SnSrSe2 (R-3m, #166)
functional: PET-OMat-S (machine-learned potential)
unit-cell volume (hexagonal axes, 12 atoms): 360.4 Å³

Ga7N2P5 (R3m, #160)
functional: r²SCAN
unit-cell volume (hexagonal axes): 739.7 Å³
number of formula units Z: 3
volume per atom: 17.61 Å³

FeNb8 (Fmmm, #69)
functional: r²SCAN+rVV10
conventional cell volume: 616.0 Å³
number of formula units Z: 4

Sc2AsTe (R3m, #160)
functional: SCAN+rVV10
unit cell volume (hexagonal axes): 273.4 Å³
number of atoms in the cell: 12

BaCu2GeSe4 (I222)
functional: OFR2
unit-cell volume: 399.7 Å³
number of atoms in the cell: 16

GaCo4 (P-1, #2)
functional: r²SCAN
unit cell volume (Z = 4): 228.0 Å³

Nb3Cu2S6Te (Amm2, #38)
functional: LDA
volume of the unit cell (Z = 2): 427.8 Å³

chalcopyrite zinc tin arsenide
functional: PET-MAD-S 1.6 (machine-learned potential)
unit cell volume (16 atoms): 405.0 Å³
volume per atom: 25.31 Å³

SrSnO3 (R-3)
functional: PBEsol
unit cell volume (hexagonal axes): 440.9 Å³
number of formula units Z: 6

MnFe2I8 (C2/m)
functional: r²SCAN+U+rVV10
unit cell volume: 837.3 Å³
number of formula units Z: 2

In2ZnLa3 (P4/mmm, #123)
functional: HSE06
unit cell volume: 177.7 Å³
number of atoms in the cell: 6
volume per atom: 29.62 Å³

InAl3N3Sb (P3m1)
functional: r²SCAN
volume of the conventional unit cell: 128.3 Å³
number of atoms in the cell: 8

La2WO6 (P212121)
functional: r²SCAN
volume of the conventional unit cell (36 atoms): 553.3 Å³

Zn3CTe (Pmmm, #47)
functional: MACE-MPA-0 (machine-learned potential)
cell volume: 93.35 Å³
number of atoms in the cell: 5
volume per atom: 18.67 Å³

Ta4SrO11 (P6322, #182)
functional: HSE06
unit cell volume (32 atoms): 417.6 Å³

Hf3Pb2CaO9 (Cmmm, #65)
functional: r²SCAN
unit cell volume (Z = 2): 413.8 Å³
volume per atom: 13.79 Å³

GaPdNiLa (P-3m1, #164)
functional: r²SCAN
cell volume V (Z = 2): 156.0 Å³

Ga2Sr4O6Te (I4/mmm, #139)
functional: r²SCAN+rVV10
unit-cell volume: 415.2 Å³
number of formula units Z: 2

Ga3InP2As2 (Cm, #8)
functional: HSE06
unit cell volume: 730.7 Å³
number of formula units Z: 4

Sc2IrPt (Fm-3m)
functional: PBE
unit-cell volume: 279.0 Å³
number of atoms in the cell: 16
volume per atom: 17.44 Å³

Hg2Cd4S3TeSe2 (Cm, #8)
functional: SG4
conventional cell volume: 662.3 Å³
number of atoms in the cell: 24

RuFe2V3Sb3 (Imm2, #44)
functional: r²SCAN+rVV10
unit cell volume (18 atoms): 303.5 Å³

Au2BaO4 (I41/a, #88)
functional: r²SCAN
cell volume V (Z = 4): 430.6 Å³

Al2Ga2P2BiSb (Pmm2, #25)
functional: HSE06
unit cell volume (Z = 1): 200.5 Å³
volume per atom: 25.06 Å³